Compound  Space group  Method  Result
orthorhombic Hg$_4$TeSe$_3$  Pmn2$_1$  r2SCAN+rVV10  volume of the unit cell 486.1 Å³; number of formula units Z 2
hexagonal CaCo$_3$SnGe  P$\bar{6}$m2  HSE06  unit cell volume (6 atoms) 96.17 Å³
tetragonal La$_2$In$_2$Ge$_2$O  I4/mmm  r²SCAN  volume of the conventional unit cell (Z = 2) 332.5 Å³
hexagonal AlB$_5$N$_6$  P$\bar{6}$2m  PBE+D3(BJ)  unit-cell volume 114.4 Å³; number of atoms in the cell 12
TlV2Br6  C2/m  r2SCAN+U+rVV10  volume of the conventional unit cell 548.1 Å³; number of atoms in the cell 18
orthorhombic SnWO$_4$  Pnna  r²SCAN  volume of the unit cell 330.7 Å³; number of atoms in the cell 24
orthorhombic Ca$_2$Ti$_2$S$_5$O  Fmm2  HSE06  volume of the unit cell 740.7 Å³; number of formula units Z 4; volume per atom 18.52 Å³
trigonal ordered VS$_{0.5}$Se$_{1.5}$  P3m1  PBE+D3(BJ)  unit cell volume (6 atoms) 111.3 Å³
orthorhombic Cs$_3$LiP$_2$O$_7$  C222$_1$  r²SCAN  unit cell volume (Z = 4) 934.4 Å³
tetragonal Ta$_3$Pt$_2$  I4/mmm  r²SCAN  unit cell volume (Z = 2) 169.5 Å³; volume per atom 16.95 Å³
rhombohedral PuHBrCl  R3m  r2SCAN+rVV10  unit cell volume (hexagonal axes, Z = 3) 266.0 Å³
PtB  I41/amd  HISS  volume of the unit cell (16 atoms) 170.0 Å³
HfMo2Si3C6  P3m1  r²SCAN  cell volume (Z = 1) 144.0 Å³
hexagonal CoAlB  P$\bar{6}$2m  r²SCAN  unit cell volume 84.96 Å³; number of formula units Z 3
cubic ScZrRuPt  F$\bar{4}$3m  LDA  cell volume V 266.1 Å³; number of formula units Z 4
orthorhombic Ga$_2$AlN$_3$  Cmc2$_1$  r2SCAN+rVV10  unit cell volume 263.8 Å³; number of atoms in the cell 24
cubic Ca$_3$Ga$_2$Ge$_3$O$_{12}$  Ia$\bar{3}$d  r²SCAN  cell volume V (160 atoms) 1840 Å³
NbIr  Pmma  r²SCAN  cell volume V 63.80 Å³; number of formula units Z 2
Pt2GaGe  Pmn21  r²SCAN  cell volume (8 atoms) 129.0 Å³; volume per atom 16.12 Å³
tetragonal BaZrN$_2$  P4/nmm  r²SCAN  unit cell volume (8 atoms) 146.2 Å³
tetragonal TlGdCu$_2$F$_8$  I422  r²SCAN  unit cell volume 352.1 Å³; number of atoms in the cell 24
rhombohedral ScGaBiAlO$_6$  R3  MACE-MPA-0 (machine-learned potential)  unit cell volume (hexagonal axes, 30 atoms) 339.4 Å³; volume per atom 11.31 Å³
hexagonal Sc$_3$TaN$_4$  P6$_3$/mmc  r2SCAN+rVV10  unit cell volume 174.9 Å³; number of formula units Z 2; volume per atom 10.93 Å³
BeAg2SnS4  I-42m  r²SCAN  volume of the unit cell 337.9 Å³; number of formula units Z 2
tetragonal Ga$_4$AlP$_5$  I$\bar{4}$  r²SCAN  unit-cell volume 406.4 Å³; number of formula units Z 2
monoclinic C$_7$H$_9$NOS  P2$_1$/c  r2SCAN+rVV10  cell volume V (Z = 4) 723.5 Å³; volume per atom 9.520 Å³
NiIr2  P-3m1  r²SCAN  unit cell volume 39.53 Å³; number of formula units Z 1
CuAu5  C2/m  r²SCAN  unit cell volume (12 atoms) 199.9 Å³; volume per atom 16.66 Å³
orthorhombic KAl$_2$F$_7$  Cmmm  PBEsol  unit cell volume (20 atoms) 224.1 Å³; volume per atom 11.20 Å³
Cr2F5  C2/m  r2SCAN+U  unit cell volume (Z = 4) 404.3 Å³
Pd3Au3Sn2  R-3m  r²SCAN  volume of the unit cell (hexagonal axes, Z = 3) 423.6 Å³; volume per atom 17.65 Å³
trigonal TiO$_2$  P3$_2$21  LAK  conventional cell volume 180.4 Å³; number of formula units Z 3